According to r²SCAN, rhombohedral Mg2Sc7InZrTe14Se2 [R3m, #160] has a magnetic moment per formula unit of 0.00 μB. According to HSE06+D3, Cs2S [P63/mmc] has a total magnetic moment per formula unit of 0.00 μB. At the HSE06 level, cubic Ru2ZrAl [Fm-3m, #225] shows a magnetic moment of 0.00 μB per formula unit. At the PBEsol level, hexagonal ScMn6Sn3Si3 [P-6m2, #187] (remark: another spin order may be lower) shows a net moment of 11.62 μB/formula unit. According to r²SCAN, orthorhombic NiRu2Al3 [Cmmm, #65] has a magnetic moment of 0.00 μB per formula unit. According to HSE06, Sr2LuTa3O11 [P21/m] has a total spin moment of 0.00 μB/formula unit. According to rMS-RPBEl, MnFe4 [Fmmm] (remark: other calculations of this phase find no net moment) has a magnetic moment per formula unit of 9.51 μB. According to HSE06+D3, trigonal ThPo2 [P-3m1, #164] has a net magnetisation of 0.00 μB per formula unit. According to r²SCAN, ThCr2Si2-type SmNi2As2 (remark: 4f moments left out) has a M_tot per f.u. of 0.00 μB. At the r2SCAN+D4 level, monoclinic C2N2S2 [C2/c, #15] shows a total spin moment of 0.00 μB/formula unit. According to r²SCAN, hexagonal Ta2V3P [P63/mmc, #194] has a M_tot per f.u. of 0.00 μB. At the HSE06 level, tetragonal Cs4CrSe4 [I-42m, #121] (remark: another spin order may be lower) shows a magnetic moment of 2.00 μB/formula unit.